{"formula": "GeS2 (germanium disulphide)", "sg": "P42/nmc", "case": "P_S", "xc": "r2SCAN+rVV10 with HSE06 band edges", "ZPL for capture of a valence-band hole (initial charge state -1) [eV]": 1.65, "relaxation energy E_rel (hole capture, initial charge -1) [eV]": 0.40, "average phonon energy for hole capture in charge state -1 [meV]": 32, "lower limit on the Huang–Rhys factor for hole capture by a center of charge -1": 12.6, "classical hole capture barrier (q = -1) [eV]": 0.96, "luminescence band maximum for radiative capture of a hole by the defect with charge -1 [eV]": 1.24}
{"formula": "barite (barium sulphate)", "case": "Na_Ba", "xc": "r2SCAN with HSE06 band edges", "remark": "further charges may be stable", "ZPL of the conduction-band-to-defect transition (initial charge state 0) [eV]": 6.43, "lattice reorganization energy λ (e⁻ capture, initial q = 0) [eV]": 1.51, "average phonon energy ⟨ħω⟩ for electron trapping at a defect of charge 0 [meV]": 75, "classical electron capture barrier ΔE_b (initial charge 0) [eV]": 3.99, "peak photon energy emitted if electron capture by the 0 charge state is radiative [eV]": 4.91, "free-to-bound emission linewidth at 300 K (electron capture in charge state 0) [eV]": 0.84}
{"formula": "NdCuS2", "sg": "P21/c", "case": "Mn_Cu", "xc": "r2SCAN with HSE06 band edges", "ZPL for capture of a valence-band hole (initial charge state 0) [eV]": 1.78, "relaxation energy E_rel (hole capture, initial charge 0) [eV]": 0.34, "average phonon energy for hole capture in charge state 0 [meV]": 15, "luminescence band maximum for radiative capture of a hole by the defect with charge 0 [eV]": 1.44}
{"formula": "Ba2ZnBi2", "sg": "Ibam", "case": "vanadium at the Zn position", "xc": "r2SCAN+rVV10 with HSE06 band edges", "ZPL for capture of a valence-band hole (initial charge state 0) [eV]": 0.28, "relaxation energy E_rel (hole capture, initial charge 0) [eV]": 0.16, "average phonon energy for hole capture in charge state 0 [meV]": 11, "lower limit on the Huang–Rhys factor for hole capture by a center of charge 0": 14.9, "classical hole capture barrier (q = 0) [eV]": 0.02}
{"formula": "HfZrO4 (hafnium zirconate)", "sg": "Cmmm", "case": "Si_Zr", "xc": "r2SCAN with HSE06 band edges", "remark": "further charges may be stable", "ZPL of the conduction-band-to-defect transition (initial charge state +1) [eV]": 4.30, "lattice reorganization energy λ (e⁻ capture, initial q = +1) [eV]": 1.30, "average phonon energy ⟨ħω⟩ for electron trapping at a defect of charge +1 [meV]": 55, "lower limit of the Huang-Rhys parameter for electron capture at q = +1": 23.6, "classical electron capture barrier ΔE_b (initial charge +1) [eV]": 1.74, "peak photon energy emitted if electron capture by the +1 charge state is radiative [eV]": 3.01}
{"formula": "4H-gallium monoselenide", "case": "Vac_Se, on the 2b lattice site, (x, y, z) = (1/3, 2/3, 0.61)", "xc": "r2SCAN+rVV10 with HSE06 band edges", "ZPL for capture of a valence-band hole (initial charge state -1) [eV]": 1.04, "relaxation energy E_rel (hole capture, initial charge -1) [eV]": 0.39, "average phonon energy for hole capture in charge state -1 [meV]": 18, "lower limit on the Huang–Rhys factor for hole capture by a center of charge -1": 21.5, "classical hole capture barrier (q = -1) [eV]": 0.27, "luminescence band maximum for radiative capture of a hole by the defect with charge -1 [eV]": 0.65}
{"formula": "HfO2", "sg": "Pca21", "case": "Ni on Hf's site", "xc": "r2SCAN with HSE06 band edges", "remark": "further charges may be stable", "ZPL of the conduction-band-to-defect transition (initial charge state -1) [eV]": 4.26, "lattice reorganization energy λ (e⁻ capture, initial q = -1) [eV]": 1.07, "average phonon energy ⟨ħω⟩ for electron trapping at a defect of charge -1 [meV]": 66, "lower limit of the Huang-Rhys parameter for electron capture at q = -1": 16.2, "classical electron capture barrier ΔE_b (initial charge -1) [eV]": 2.39, "peak photon energy emitted if electron capture by the -1 charge state is radiative [eV]": 3.20}
{"formula": "LiCaYBr6", "sg": "P-31c", "case": "Li vacancy", "xc": "r2SCAN+rVV10 with HSE06 band edges", "remark": "further charges may be stable", "ZPL of the conduction-band-to-defect transition (initial charge state 0) [eV]": 3.94, "lattice reorganization energy λ (e⁻ capture, initial q = 0) [eV]": 1.22, "average phonon energy ⟨ħω⟩ for electron trapping at a defect of charge 0 [meV]": 20, "lower limit of the Huang-Rhys parameter for electron capture at q = 0": 62.3, "classical electron capture barrier ΔE_b (initial charge 0) [eV]": 1.52, "peak photon energy emitted if electron capture by the 0 charge state is radiative [eV]": 2.72}
{"formula": "Sr2P2S6", "sg": "P21/c", "case": "Vac_S, at (0.36, 0.5, 0.26) on a 4e lattice site", "xc": "r2SCAN with HSE06 band edges", "remark": "further charges may be stable", "ZPL of the conduction-band-to-defect transition (initial charge state +1) [eV]": 3.47, "lattice reorganization energy λ (e⁻ capture, initial q = +1) [eV]": 0.83, "average phonon energy ⟨ħω⟩ for electron trapping at a defect of charge +1 [meV]": 40, "lower limit of the Huang-Rhys parameter for electron capture at q = +1": 20.6, "classical electron capture barrier ΔE_b (initial charge +1) [eV]": 2.10, "peak photon energy emitted if electron capture by the +1 charge state is radiative [eV]": 2.64}
{"formula": "Na2PbI4", "sg": "Cmmm", "case": "Te_I, 4g (0.24, 0, 0)", "xc": "r2SCAN+rVV10 with HSE06 band edges", "ZPL of the conduction-band-to-defect transition (initial charge state 0) [eV]": 2.61, "lattice reorganization energy λ (e⁻ capture, initial q = 0) [eV]": 0.44, "average phonon energy ⟨ħω⟩ for electron trapping at a defect of charge 0 [meV]": 13, "lower limit of the Huang-Rhys parameter for electron capture at q = 0": 33.2, "classical electron capture barrier ΔE_b (initial charge 0) [eV]": 2.72, "peak photon energy emitted if electron capture by the 0 charge state is radiative [eV]": 2.18}
{"formula": "Zn2SnSiN4", "sg": "Pmn21", "case": "Vac_Sn", "xc": "r2SCAN with HSE06 band edges", "ZPL for capture of a valence-band hole (initial charge state +1) [eV]": 1.52, "relaxation energy E_rel (hole capture, initial charge +1) [eV]": 0.58, "average phonon energy for hole capture in charge state +1 [meV]": 77, "lower limit on the Huang–Rhys factor for hole capture by a center of charge +1": 7.6, "classical hole capture barrier (q = +1) [eV]": 0.38, "luminescence band maximum for radiative capture of a hole by the defect with charge +1 [eV]": 0.94}
{"formula": "SrSc2F8", "sg": "C2/m", "case": "Zr_Sc", "xc": "r2SCAN with HSE06 band edges", "remark": "further charges may be stable", "ZPL for capture of a valence-band hole (initial charge state 0) [eV]": 6.86, "relaxation energy E_rel (hole capture, initial charge 0) [eV]": 1.33, "average phonon energy for hole capture in charge state 0 [meV]": 60, "lower limit on the Huang–Rhys factor for hole capture by a center of charge 0": 22.2, "classical hole capture barrier (q = 0) [eV]": 5.77, "luminescence band maximum for radiative capture of a hole by the defect with charge 0 [eV]": 5.53}
{"formula": "hexagonal perovskite Ba5Ta4O15", "case": "Vac_Ta, 2d (1/3, 2/3, z) with z = 0.9", "xc": "r2SCAN with HSE06 band edges", "remark": "further charges may be stable", "ZPL of the conduction-band-to-defect transition (initial charge state 0) [eV]": 3.09}
{"formula": "2H-MoS2", "sg": "P63/mmc", "case": "P on Mo's site", "xc": "HSE06", "remark": "further charges may be stable", "ZPL of the conduction-band-to-defect transition (initial charge state 0) [eV]": 1.01, "lattice reorganization energy λ (e⁻ capture, initial q = 0) [eV]": 0.01, "peak photon energy emitted if electron capture by the 0 charge state is radiative [eV]": 1.00, "free-to-bound emission linewidth at 300 K (electron capture in charge state 0) [eV]": 0.06}
{"formula": "witherite (BaCO3)", "sg": "Pnma", "case": "O vacancy, site 8d at 0.08 0.04 0.82", "xc": "r2SCAN with HSE06 band edges", "ZPL of the conduction-band-to-defect transition (initial charge state +1) [eV]": 3.75, "lattice reorganization energy λ (e⁻ capture, initial q = +1) [eV]": 1.62, "average phonon energy ⟨ħω⟩ for electron trapping at a defect of charge +1 [meV]": 103, "classical electron capture barrier ΔE_b (initial charge +1) [eV]": 0.70, "peak photon energy emitted if electron capture by the +1 charge state is radiative [eV]": 2.13, "free-to-bound emission linewidth at 300 K (electron capture in charge state +1) [eV]": 0.98}
{"formula": "Sr(NO3)2 (strontium dinitrate)", "sg": "Pa-3", "case": "Cl_O", "xc": "r2SCAN with HSE06 band edges", "ZPL for capture of a valence-band hole (initial charge state -1) [eV]": 3.01, "relaxation energy E_rel (hole capture, initial charge -1) [eV]": 1.40, "average phonon energy for hole capture in charge state -1 [meV]": 58, "lower limit on the Huang–Rhys factor for hole capture by a center of charge -1": 23.9, "classical hole capture barrier (q = -1) [eV]": 0.47, "luminescence band maximum for radiative capture of a hole by the defect with charge -1 [eV]": 1.62}
{"formula": "GeAt4O12", "sg": "P-1", "case": "Ge_At, Wyckoff site 2i, x = 0.01, y = 0.72, z = 0.33", "xc": "r2SCAN with HSE06 band edges", "ZPL for capture of a valence-band hole (initial charge state -2) [eV]": 2.23, "relaxation energy E_rel (hole capture, initial charge -2) [eV]": 1.23, "average phonon energy for hole capture in charge state -2 [meV]": 32, "classical hole capture barrier (q = -2) [eV]": 0.20, "luminescence band maximum for radiative capture of a hole by the defect with charge -2 [eV]": 0.99, "emission bandwidth at 300 K for hole capture by a center of charge -2 [eV]": 0.63}
{"formula": "layered perovskite BaLa2In2O7", "case": "K_Ba", "xc": "r2SCAN with HSE06 band edges", "remark": "further charges may be stable", "ZPL of the conduction-band-to-defect transition (initial charge state 0) [eV]": 3.48, "lattice reorganization energy λ (e⁻ capture, initial q = 0) [eV]": 1.01, "average phonon energy ⟨ħω⟩ for electron trapping at a defect of charge 0 [meV]": 46, "lower limit of the Huang-Rhys parameter for electron capture at q = 0": 22.2, "classical electron capture barrier ΔE_b (initial charge 0) [eV]": 1.51, "peak photon energy emitted if electron capture by the 0 charge state is radiative [eV]": 2.47}
{"formula": "MgBeSi2P4", "sg": "I-4", "case": "Si_Be", "xc": "r2SCAN with HSE06 band edges", "remark": "further charges may be stable", "ZPL for capture of a valence-band hole (initial charge state +1) [eV]": 1.37, "relaxation energy E_rel (hole capture, initial charge +1) [eV]": 0.29, "average phonon energy for hole capture in charge state +1 [meV]": 41, "lower limit on the Huang–Rhys factor for hole capture by a center of charge +1": 7.1, "classical hole capture barrier (q = +1) [eV]": 0.98, "luminescence band maximum for radiative capture of a hole by the defect with charge +1 [eV]": 1.08}
{"formula": "α-Bi2O3", "sg": "P21/c", "case": "Bi vacancy, site 4e at 0.02 0.18 0.36", "xc": "r2SCAN with HSE06 band edges", "remark": "further charges may be stable", "ZPL of the conduction-band-to-defect transition (initial charge state -1) [eV]": 2.38, "lattice reorganization energy λ (e⁻ capture, initial q = -1) [eV]": 1.07, "average phonon energy ⟨ħω⟩ for electron trapping at a defect of charge -1 [meV]": 56, "classical electron capture barrier ΔE_b (initial charge -1) [eV]": 0.40, "peak photon energy emitted if electron capture by the -1 charge state is radiative [eV]": 1.31, "free-to-bound emission linewidth at 300 K (electron capture in charge state -1) [eV]": 0.65}
{"formula": "Sn(SO3)2", "sg": "P21/c", "case": "O vacancy, site 4e at 0.27 0.16 0.21", "xc": "r2SCAN with HSE06 band edges", "ZPL of the conduction-band-to-defect transition (initial charge state +1) [eV]": 2.59, "lattice reorganization energy λ (e⁻ capture, initial q = +1) [eV]": 1.32, "average phonon energy ⟨ħω⟩ for electron trapping at a defect of charge +1 [meV]": 62, "classical electron capture barrier ΔE_b (initial charge +1) [eV]": 0.30, "peak photon energy emitted if electron capture by the +1 charge state is radiative [eV]": 1.26, "free-to-bound emission linewidth at 300 K (electron capture in charge state +1) [eV]": 0.74}
{"formula": "BaZnF4 (barium zinc fluoride)", "sg": "Cmc21", "case": "K_Ba", "xc": "r2SCAN with HSE06 band edges", "remark": "further charges may be stable", "ZPL of the conduction-band-to-defect transition (initial charge state 0) [eV]": 5.28, "lattice reorganization energy λ (e⁻ capture, initial q = 0) [eV]": 1.67, "average phonon energy ⟨ħω⟩ for electron trapping at a defect of charge 0 [meV]": 60, "lower limit of the Huang-Rhys parameter for electron capture at q = 0": 27.9, "classical electron capture barrier ΔE_b (initial charge 0) [eV]": 1.94, "peak photon energy emitted if electron capture by the 0 charge state is radiative [eV]": 3.61}
{"formula": "Mg3TeO6 (magnesium orthotellurate)", "sg": "R3", "case": "Li_Mg, crystallographic site 3a located at 0, 0, 0.49", "xc": "r2SCAN with HSE06 band edges", "remark": "further charges may be stable", "ZPL of the conduction-band-to-defect transition (initial charge state 0) [eV]": 3.23, "lattice reorganization energy λ (e⁻ capture, initial q = 0) [eV]": 1.28, "average phonon energy ⟨ħω⟩ for electron trapping at a defect of charge 0 [meV]": 63, "lower limit of the Huang-Rhys parameter for electron capture at q = 0": 20.3, "classical electron capture barrier ΔE_b (initial charge 0) [eV]": 0.74, "peak photon energy emitted if electron capture by the 0 charge state is radiative [eV]": 1.95}
{"formula": "Ag4P2S7", "sg": "C2/c", "case": "Sr_Ag, 8f (0.04, 0.22, 0.05)", "xc": "r2SCAN with HSE06 band edges", "ZPL for capture of a valence-band hole (initial charge state -1) [eV]": 1.47, "relaxation energy E_rel (hole capture, initial charge -1) [eV]": 0.46, "average phonon energy for hole capture in charge state -1 [meV]": 28, "classical hole capture barrier (q = -1) [eV]": 0.55, "luminescence band maximum for radiative capture of a hole by the defect with charge -1 [eV]": 1.01, "emission bandwidth at 300 K for hole capture by a center of charge -1 [eV]": 0.38}
{"formula": "chalcopyrite zinc germanium diarsenide", "sg": "I-42d", "case": "Ge_Zn", "xc": "r2SCAN with HSE06 band edges", "ZPL for capture of a valence-band hole (initial charge state +1) [eV]": 0.74, "relaxation energy E_rel (hole capture, initial charge +1) [eV]": 0.18, "average phonon energy for hole capture in charge state +1 [meV]": 23, "lower limit on the Huang–Rhys factor for hole capture by a center of charge +1": 8.0, "classical hole capture barrier (q = +1) [eV]": 0.42, "luminescence band maximum for radiative capture of a hole by the defect with charge +1 [eV]": 0.56}